When HfZn2As2I2 in P-3m1 is calculated with DFT-r2SCAN, the unit-cell volume (7 atoms) is 202.2 Å³. We ran SevenNet-l3i5 (machine-learned potential) on MnCoNiAl in P4mm, #99 and found that its unit-cell volume is 46.63 Å³ and its number of formula units Z is 1. When Ir2Mg3 in P-3m1, #164 is calculated with DFT-r2SCAN, the unit-cell volume is 89.90 Å³ and the number of formula units Z is 1. When Sc3NiGe2 in Pnma is calculated with DFT-r2SCAN, the unit-cell volume (24 atoms) is 445.4 Å³. We ran PET-MAD-S 1.6 (machine-learned potential) on RbLiPdF6 in P312 and found that its unit-cell volume is 145.7 Å³ and its number of atoms in the cell is 9. We ran DFT-r2SCAN on gamma0-lithium zinc silicate and found that its unit-cell volume (Z = 4) is 332.5 Å³ and its volume per atom is 10.39 Å³. We ran DFT-r2SCAN on CuAgB2S2Se2 in C2, #5 and found that its unit-cell volume (Z = 2) is 264.6 Å³ and its volume per atom is 16.53 Å³. We ran DFT-r2SCAN on RuPd3 in Pm-3m, #221 and found that its unit-cell volume is 58.05 Å³ and its number of atoms in the cell is 4. When Sr2ZnCdO2Te2 in Cm, #8 is calculated with DFT-HSE06, the unit-cell volume is 402.1 Å³, the number of formula units Z is 2 and the volume per atom is 25.13 Å³. When Hf2TiZn5 in I4/mmm, #139 is calculated with DFT-r2SCAN, the unit-cell volume (16 atoms) is 255.8 Å³ and the volume per atom is 15.99 Å³. When Hf4Mo in C2/m, #12 is calculated with DFT-PBEsol, the unit-cell volume is 200.9 Å³ and the number of formula units Z is 2. When Fe3Ir5 in Cmmm, #65 is calculated with DFT-r2SCAN, the unit-cell volume (16 atoms) is 217.3 Å³. We ran DFT-HSE06 on Sc4Te7Se in Cm, #8 and found that its unit-cell volume is 630.5 Å³ and its number of atoms in the cell is 24. When Ruddlesden-Popper Sr3Mo2O7 in I4/mmm is calculated with DFT-r2SCAN, the unit-cell volume (24 atoms) is 325.4 Å³ and the volume per atom is 13.56 Å³. We ran r2SCAN+rVV10 on NaLaHf2O6 in Imm2, #44 and found that its unit-cell volume is 263.2 Å³ and its number of formula units Z is 2. We ran r2SCAN+rVV10 on BaCd2P2 in I4/mmm, #139 and found that its unit-cell volume is 244.9 Å³ and its number of atoms in the cell is 10.